Simulation summary

| compound | space group | functional | formation energy from the elements [eV per atom] |
|---|---|---|---|
| As2Ga3Sb | I-4m2, tetragonal | r²SCAN+D3(BJ) | -0.34 |